Computed values

Q: What does r²SCAN+SOC give for holes in Ba₅Bi₂O₂ (P4/mmm) (remark: The undoped crystal's own electrons and holes change the coefficient by 10 μV/K or more up to 10¹⁸ per cm³ at 300 K, up to 10¹⁹ at 600 K and up to 10¹⁹ at 900 K, and the second set's often at heavier doping and lower temperature too. Those values hang on the gap, and on giving electrons and holes the same relaxation time. r2SCAN usually makes a gap too narrow. HSE06 gives these bands a gap of 0.16 eV)?
A: The maximum power factor per unit relaxation time (PF/τ) for Seebeck magnitudes ≥ 100 μV/K at room temperature is 1.6 ×10¹⁰ W/(m K² s) and the maximum power factor per unit relaxation time (PF/τ) for Seebeck magnitudes ≥ 100 μV/K at 600 K is 7.7 ×10¹⁰ W/(m K² s).

Q: What does r²SCAN+SOC give for electrons in Mg(H2PO4)2·2H2O (P21/c)?
A: The (PF/τ)_max (300 K) is 3.0 ×10¹⁰ W/(m K² s), the (PF/τ)_max (600 K) is 8.2 ×10¹⁰ W/(m K² s) and the (PF/τ)_max (900 K) is 15 ×10¹⁰ W/(m K² s).

Q: What does r²SCAN+SOC give for holes in CaTe2 (I4/mcm) (remark: The undoped crystal's own electrons and holes change the coefficient by 10 μV/K or more up to 10¹⁸ per cm³ at 300 K, up to 10¹⁹ at 600 K and up to 10²⁰ at 900 K, and the second set's often at heavier doping and lower temperature too. Those values, of which some even have their sign reversed, hang on the gap, and on giving electrons and holes the same relaxation time. r2SCAN usually makes a gap too narrow. HSE06 gives these bands a gap of 0.58 eV)?
A: The (PF/τ)_max (300 K) is 3.3 ×10¹⁰ W/(m K² s), the (PF/τ)_max (600 K) is 8.9 ×10¹⁰ W/(m K² s) and the (PF/τ)_max (900 K) is 16 ×10¹⁰ W/(m K² s).

Task: estimate the r²SCAN+SOC result for conduction-band electrons in lead(II) zirconate (Imma).
Answer: (PF/τ)_max (300 K) 2.6 ×10¹⁰ W/(m K² s), (PF/τ)_max (600 K) 7.2 ×10¹⁰ W/(m K² s) and (PF/τ)_max (900 K) 13 ×10¹⁰ W/(m K² s)

Task: estimate the HSE06+SOC result for holes in CdSnAsP (Cc).
Answer: (PF/τ)_max (300 K) 8.1 ×10¹⁰ W/(m K² s), (PF/τ)_max (600 K) 29 ×10¹⁰ W/(m K² s) and (PF/τ)_max (900 K) 56 ×10¹⁰ W/(m K² s)

Q: What does r²SCAN+SOC give for holes in BaAg2ZrS4 (I222)?
A: The (PF/τ)_max (300 K) is 2.7 ×10¹⁰ W/(m K² s), the (PF/τ)_max (600 K) is 7.4 ×10¹⁰ W/(m K² s) and the (PF/τ)_max (900 K) is 13 ×10¹⁰ W/(m K² s).

Q: What does r²SCAN+SOC give for holes in LaF3 (P-3c1)?
A: The (PF/τ)_max (300 K) is 10 ×10¹⁰ W/(m K² s), the (PF/τ)_max (600 K) is 20 ×10¹⁰ W/(m K² s) and the (PF/τ)_max (900 K) is 20 ×10¹⁰ W/(m K² s).

Task: estimate the HSE06+SOC result for holes in orthorhombic Y2TiO5 (Pnma).
Answer: (PF/τ)_max (300 K) 19 ×10¹⁰ W/(m K² s) and (PF/τ)_max (600 K) 23 ×10¹⁰ W/(m K² s)

Task: estimate the r²SCAN+SOC result for holes in YBi2O4Cl (P4/mmm).
Answer: (PF/τ)_max (300 K) 11 ×10¹⁰ W/(m K² s), (PF/τ)_max (600 K) 34 ×10¹⁰ W/(m K² s) and (PF/τ)_max (900 K) 52 ×10¹⁰ W/(m K² s)

Task: estimate the r²SCAN+SOC result for conduction-band electrons in ThGeSe (I4/mmm) (remark: The undoped crystal's own electrons and holes change the coefficient by 10 μV/K or more up to 10²¹ per cm³ at 300 K, up to 10²¹ at 600 K and up to 10²¹ at 900 K, and the second set's often at heavier doping and lower temperature too. Those values, of which some even have their sign reversed, hang on the overlap, and on giving electrons and holes the same relaxation time. r2SCAN can close a real gap).
Answer: (PF/τ)_max (300 K) 51 ×10¹⁰ W/(m K² s) and (PF/τ)_max (600 K) 44 ×10¹⁰ W/(m K² s)

Q: What does HSE06+SOC give for holes in normal spinel dimagnesium titanate?
A: The (PF/τ)_max (300 K) is 48 ×10¹⁰ W/(m K² s), the (PF/τ)_max (600 K) is 55 ×10¹⁰ W/(m K² s) and the (PF/τ)_max (900 K) is 53 ×10¹⁰ W/(m K² s).

Q: What does r²SCAN+SOC give for conduction-band electrons in Cs₂PSe₅ (P1̄)?
A: The (PF/τ)_max (300 K) is 6.9 ×10¹⁰ W/(m K² s), the (PF/τ)_max (600 K) is 10 ×10¹⁰ W/(m K² s) and the (PF/τ)_max (900 K) is 10 ×10¹⁰ W/(m K² s).

Q: What does r²SCAN+SOC give for electrons in ZnO (P63mc)?
A: The (PF/τ)_max (300 K) is 1.7 ×10¹⁰ W/(m K² s), the (PF/τ)_max (600 K) is 4.8 ×10¹⁰ W/(m K² s) and the (PF/τ)_max (900 K) is 8.6 ×10¹⁰ W/(m K² s).

Q: What does r²SCAN+SOC give for conduction-band electrons in BaZrGe₂O₇ (C2)?
A: The (PF/τ)_max (300 K) is 3.3 ×10¹⁰ W/(m K² s), the (PF/τ)_max (600 K) is 8.2 ×10¹⁰ W/(m K² s) and the (PF/τ)_max (900 K) is 14 ×10¹⁰ W/(m K² s).

Task: estimate the r²SCAN+SOC result for holes in dibismuth tritelluride (R3m) (remark: The undoped crystal's own electrons and holes change the coefficient by 10 μV/K or more up to 10¹⁸ per cm³ at 300 K, up to 10²⁰ at 600 K and up to 10²⁰ at 900 K, and the second set's often at heavier doping and lower temperature too. Those values, of which some even have their sign reversed, hang on the gap, and on giving electrons and holes the same relaxation time. r2SCAN usually makes a gap too narrow. HSE06 gives these bands a gap of 0.25 eV).
Answer: maximum power factor per unit relaxation time (PF/τ) for Seebeck magnitudes ≥ 100 μV/K at room temperature 11 ×10¹⁰ W/(m K² s)

Task: estimate the r²SCAN+SOC result for conduction-band electrons in KMgSb (P4/nmm).
Answer: (PF/τ)_max (300 K) 13 ×10¹⁰ W/(m K² s), (PF/τ)_max (600 K) 47 ×10¹⁰ W/(m K² s) and (PF/τ)_max (900 K) 88 ×10¹⁰ W/(m K² s)

Task: estimate the HSE result for conduction-band electrons in TbAgSe₂ (I4₁md).
Answer: maximum power factor per unit relaxation time (PF/τ) for Seebeck magnitudes ≥ 100 μV/K at room temperature 1.9 ×10¹⁰ W/(m K² s) and maximum power factor per unit relaxation time (PF/τ) for Seebeck magnitudes ≥ 100 μV/K at 600 K 33 ×10¹⁰ W/(m K² s)

Q: What does r²SCAN+SOC give for holes in potassium aurate(III) (Pmmm)?
A: The (PF/τ)_max (300 K) is 14 ×10¹⁰ W/(m K² s), the (PF/τ)_max (600 K) is 38 ×10¹⁰ W/(m K² s) and the (PF/τ)_max (900 K) is 56 ×10¹⁰ W/(m K² s).

Task: estimate the HSE06+SOC result for conduction-band electrons in GeSi₂S₆ (C2/c).
Answer: (PF/τ)_max (300 K) 11 ×10¹⁰ W/(m K² s), (PF/τ)_max (600 K) 23 ×10¹⁰ W/(m K² s) and (PF/τ)_max (900 K) 31 ×10¹⁰ W/(m K² s)

Q: What does HSE06+SOC give for conduction-band electrons in Na₂ZnSi₂O₆ (Fdd2)?
A: The (PF/τ)_max (300 K) is 2.9 ×10¹⁰ W/(m K² s), the (PF/τ)_max (600 K) is 8.0 ×10¹⁰ W/(m K² s) and the (PF/τ)_max (900 K) is 15 ×10¹⁰ W/(m K² s).

Task: estimate the HSE06+SOC result for conduction-band electrons in AgMg₂AlSe₄ (I4̄2m).
Answer: (PF/τ)_max (300 K) 1.8 ×10¹⁰ W/(m K² s), (PF/τ)_max (600 K) 4.9 ×10¹⁰ W/(m K² s) and (PF/τ)_max (900 K) 8.7 ×10¹⁰ W/(m K² s)

Q: What does HSE06+SOC give for conduction-band electrons in magnesium difluoride (Pa3̄)?
A: The (PF/τ)_max (300 K) is 3.0 ×10¹⁰ W/(m K² s), the (PF/τ)_max (600 K) is 8.4 ×10¹⁰ W/(m K² s) and the (PF/τ)_max (900 K) is 15 ×10¹⁰ W/(m K² s).

Q: What does r²SCAN+SOC give for conduction-band electrons in cesium lead fluorocarbonate (P6̄m2)?
A: The (PF/τ)_max (300 K) is 6.7 ×10¹⁰ W/(m K² s), the (PF/τ)_max (600 K) is 21 ×10¹⁰ W/(m K² s) and the (PF/τ)_max (900 K) is 38 ×10¹⁰ W/(m K² s).

Task: estimate the HSE06+SOC result for conduction-band electrons in calcium carbodiimide (R3̄m).
Answer: (PF/τ)_max (300 K) 5.0 ×10¹⁰ W/(m K² s), (PF/τ)_max (600 K) 18 ×10¹⁰ W/(m K² s) and (PF/τ)_max (900 K) 38 ×10¹⁰ W/(m K² s)